DFT results

Task: estimate the r²SCAN+D3 result for Na3Bi3O8 (space group Pm, No. 6).
Answer: conventional cell volume 194.9 Å³ and number of formula units Z 1